Task: estimate the r2SCAN result for MgHfZnGa [Pmmm, No. 47] (+2.25% biaxial strain in the (010) plane).
Answer: distance from zinc to the furthest atom in its first coordination sphere 2.998 Å and out-of-plane strain ε$_⊥$ for the (010) orientation -1.542 %